Q: What does HSE give for SrMgSbI [R-3m]?
A: The calculated least direct gap is 2.53 eV, the calculated band gap with spin-orbit coupling is 1.81 eV and the calculated least direct gap with spin-orbit coupling is 2.31 eV.

Task: estimate the r²SCAN+rVV10 result for CsNaSe [P4/nmm, tetragonal].
Answer: calculated least direct gap 2.84 eV